First-principles data

| Compound | Space group | Method | Remark | Result |
|---|---|---|---|---|
| beta-quartz SiO₂ | - | PET-OMat-S (machine-learned potential) | - | cell volume V 126.2 Å³; number of atoms in the cell 9; volume per atom 14.02 Å³ |
| SnSi₃O₈ | C2/m | DFT (PBE) | - | conventional cell volume 217.6 Å³; number of formula units Z 2 |
| gamma-InSe | - | PET-MAD-S 1.6+D3(BJ) (machine-learned potential) | - | unit cell volume (hexagonal axes, Z = 6) 351.5 Å³ |
| Pd₁₅Ca₃Sb₂ | P4/mmm | r2SCAN meta-GGA | - | cell volume V 335.0 Å³; number of atoms in the cell 20 |
| TiO₂ | P4₂/nmc | SevenNet-l3i5 (machine-learned potential) | - | unit-cell volume 60.90 Å³; number of atoms in the cell 6 |
| La2CrRu3P4 | P-4m2 | MS1 | doubtful | volume of the conventional unit cell (10 atoms) 169.8 Å³ |
| ZnLi₂K₃F₈ | C2/m | r2SCAN meta-GGA | - | volume of the unit cell (28 atoms) 401.0 Å³ |
| TiIn₃₁N₃₂ | Pm-3m | r2SCANh | - | conventional cell volume 798.1 Å³; number of formula units Z 1 |
| InSeO₅H | P-1 | HSE06+D3 | - | volume of the unit cell (Z = 2) 208.8 Å³ |
| Cu₄Ag₂NiCo | P4/nmm | DFT (PBEsol) | - | cell volume (16 atoms) 199.4 Å³ |
| In2GaP3 | P3m1 | DFT (PBEsol) | - | conventional cell volume 141.6 Å³; number of formula units Z 1 |
| LiCeP4O12 | C2/c | r2SCAN+U | - | volume of the unit cell 932.4 Å³; number of formula units Z 4 |
| Cd4S3Te | R3m | HSE06 hybrid DFT | - | volume of the conventional unit cell (hexagonal axes) 665.7 Å³; number of atoms in the cell 24 |
| ZnPb₂F₆ | I4/mmm | HSE06 hybrid DFT | - | volume of the unit cell (Z = 2) 254.2 Å³ |
| Mg₄Te₃Se | P-4m2 | r2SCAN+rVV10 | - | cell volume 251.1 Å³; number of formula units Z 1 |
| ZrNbPb₂O₆ | P4/mmm | SevenNet-0 (machine-learned potential) | - | unit cell volume (10 atoms) 144.4 Å³ |
| GaIn₂PSb₂ | I-4m2 | r2SCAN meta-GGA | - | unit cell volume (Z = 2) 357.4 Å³ |
| pyrochlore Ti₂Sm₂O₇ | - | HSE06 hybrid DFT | - | volume of the conventional unit cell 1063 Å³; number of atoms in the cell 88; volume per atom 12.08 Å³ |
| BeLiF₃ | C2/c | r2SCAN meta-GGA | - | cell volume (40 atoms) 374.8 Å³; volume per atom 9.370 Å³ |
| RhLiGeO₄ | Imma | r2SCAN meta-GGA | - | unit-cell volume (28 atoms) 290.6 Å³; volume per atom 10.38 Å³ |
| NaKRbCs₃As₂ | P3m1 | PET-OMat-S (machine-learned potential) | - | cell volume 347.8 Å³; number of formula units Z 1; volume per atom 43.47 Å³ |
| SrCaMgAsSb | Cmc21 | PET-OMAD-S (machine-learned potential) | - | unit cell volume 574.7 Å³; number of atoms in the cell 20; volume per atom 28.73 Å³ |
| NbSnO₃ | Pm-3m | DFT (PBEsol) | - | cell volume V 65.06 Å³; number of formula units Z 1 |
| AlZrSe | P4/nmm | DFT-LDA | - | cell volume 112.6 Å³; number of formula units Z 2 |